Simulation summary

CuGaCrSe4 (P4_122, tetragonal) by r²SCAN -> magnetization M 0.35 μB/atom